Calculated properties

Crystal	Space group	Functional	Result
silver neptunium chloride (Ag3NpCl7)	Cm	DFT-HSE06	computed band gap 2.20 eV
MoPtS3Te	P3m1	PBEsol+DMFT	largest lasting moment of a d shell in the paramagnet 0.111 μB; largest instantaneous moment of a d shell 1.837 μB